RbNiFeF6 (P312)
functional: r2SCAN+U
n-type DOS effective mass: 21 m_0
CB effective density of states at 300 K: 2.3e+21 per cm³
energy distance to the next-lowest conduction band with the same spin orientation: 0.01 eV
opposite-spin CB edge relative to the overall CB minimum: 2.00 eV
hole mass: 44 m_0
density-of-states mass md* for holes: 23 m_0

Ba2Pd3AgGe4 (P-4m2)
functional: r²SCAN
plasma energy ħω_p: 4.23 eV
rms electron group velocity at EF: 5.36 ×10⁵ m/s
figure of merit ρ0λ: 15.7 ×10⁻¹⁶ Ω m²
min. plasma freq.: 2.79 eV
maximum Drude plasma frequency: 4.78 eV
ρλ along the most favorable axis: 12.1 ×10⁻¹⁶ Ω m²

As2SO6 (P21212), Se_As defect
functional: r2SCAN+rVV10 with HSE06 band edges
zero-phonon transition energy for electron capture by the q = 0 defect: 3.16 eV
E_rel (e⁻ capture at q = 0): 1.35 eV
mean energy of the phonons coupled to electron capture by a center of charge 0: 65 meV
classical NMP barrier (e⁻ capture, initial charge state 0): 0.61 eV
PL peak position for radiative electron capture by the 0 charge state: 1.81 eV
emission FWHM at 300 K for electron capture in charge state 0: 0.76 eV

amorphous Ge26S39Te35
functional: r2SCAN with HSE06's shift
remark: a learned potential made the glass; this method failed a lab check: Tauc gap, between like materials
theoretical E_Tauc: 0.976 eV

Cu2MgSiSeS3 (Cm), N_S defect, lattice site 2a (0.89 0 0.73), growth environment most favourable for its incorporation
functional: r2SCAN with HSE06 band edges
remark: further charges may be stable
formation energy with the Fermi level at midgap: 1.82 eV

V2O3F3 (P1)
functional: r2SCAN+U
maximum integrated spin magnetization within an atomic sphere: 0.69 Bohr magnetons

Li8As2Se (Immm)
functional: HSE06
theoretical E_gap: 1.84 eV

film of MgI2(0001) on CaMg2As2(0001), coincidence cell 2
functional: r2SCAN+rVV10
separation work: 0.206 J m⁻²
shortest interatomic distance across the interface: 3.33 Å
interface dipole potential: -0.446 eV

Bi2MgRhO6 (P21/c)
functional: r²SCAN
Bi 6s orbital occupancy per atom: 1.8
occupied Bi 6s band center relative to the Fermi level: -9.04 eV
Bi 6p orbital occupancy per atom: 1.3
occupied Bi 6p band center relative to the Fermi level: -4.55 eV
Rh 4d orbital occupancy per atom: 7.1
occupied Rh 4d band center relative to the Fermi level: -3.12 eV

K4YNp3S8 (R-3m)
functional: r2SCAN+rVV10
Y-site Vzz: 1.77 ×10²¹ V/m²
Y quadrupolar asymmetry parameter ηQ: 0.00

TiNiCo2 (P4/mmm)
functional: mBEEF
remark: doubtful
electronic density of states near the Fermi level (within about 0.2 eV): 0.394 states/eV per atom
average Fermi velocity: 3.789 10⁵ m/s
spin polarisation of the electronic states near the Fermi level: -85.20 %
maximum local spin moment: 1.394 Bohr magnetons

Ti2O3F (Pnnm)
functional: r2SCAN+U
minimum titanium–oxygen bond distance d_min: 1.88 Å
minimum titanium–fluorine bond distance d_min: 1.99 Å

ZnCr2Se2S2 (F-43m)
functional: r²SCAN
minimum zinc–sulfur bond distance d_min: 2.38 Å
minimum zinc–selenium bond distance d_min: 2.39 Å
minimum chromium–sulfur bond distance d_min: 2.42 Å

dihafnium silicide (I4/mcm), biaxial ε∥ = -1.2%, (001) plane
functional: SCAN
electronic density of states near the Fermi level (within about 0.2 eV): 0.403 states/eV per atom

anatase titania (I41/amd), O_i defect
functional: r2SCAN with HSE06 band edges
remark: further charges may be stable
unpaired-electron count n_unp at a net charge of +3: 1
unpaired-electron count n_unp at a net charge of 0: 0.00
unpaired-electron count n_unp at a net charge of -2: 0.00

sillenite-type Bi12TiO20, v_O defect, 8c (0.4, 0.4, 0.4)
functional: r2SCAN with HSE06 band edges
remark: further charges may be stable
(2+/0) transition level above the valence band: 3.15 eV
(2+/0) transition level below the conduction band: 0.38 eV